Calculated properties

We ran r2SCAN+rVV10 on BiScS2 (P2/c) and found that its elastic constant C11 is 194 GPa, its elastic constant C12 is 31.4 GPa, its elastic constant C13 is 50.0 GPa, its elastic constant C22 is 99.3 GPa, its elastic constant C23 is 42.0 GPa and its elastic constant C33 is 94.5 GPa. We ran r2SCAN + spin-orbit coupling on p-type carriers in monoclinic BaMg2Al2N4 (No. 8) and found that its (S²σ/τ)_max at T = 300 K subject to abs(S) ≥ 100 μV/K is 11 ×10¹⁰ W/(m K² s). We ran r2SCAN on cubic BaAg4In (No. 216) and found that its volume-normalised absorption cross-section of a small spherical particle in water over 400–700 nm is 22 μm²/μm³ and its volume-normalised absorption cross-section of a small spherical particle in water over 700–1350 nm is 5.4 μm²/μm³. When Ba2Pd4InSn3 (P-4m2) is calculated with r2SCAN, the N(EF) including spin-orbit coupling is 0.66 per eV per atom.